DFT results

## Cd3STe2 in Imm2, No. 44, -3% biaxial strain in the (001) plane, other dimensions held
r2SCAN results
remark: without LO-TO splitting
maximum zone-center phonon frequency (no LO-TO splitting): 284 cm-1

## antifluorite Mg2Ge in Fm-3m, interstitial Mg, in the growth that favours it most
r²SCAN with HSE06 band edges results
remark: further charges may be stable
formation energy in the +2 charge state with the Fermi level at the valence band maximum: 0.64 eV
formation energy in the +1 charge state with the Fermi level at the valence band maximum: 1.11 eV
formation energy in the 0 charge state with the Fermi level at the valence band maximum: 1.61 eV

## CuEr3S7Sn in P63, No. 173
r2SCAN results
phonon frequency ω of the mode with the highest Raman intensity: 350 cm-1
Raman peak area percent (strongest line): 53
absolute Raman efficiency of the dominant peak: 3700 ×10⁻⁹ per cm per sr
Raman efficiency summed over all modes: 6900 ×10⁻⁹ per cm per sr
average ion-clamped dielectric constant: 7.15

## F6MnPd2 in C2/m, No. 12
r²SCAN+U results
bulk modulus: 43 GPa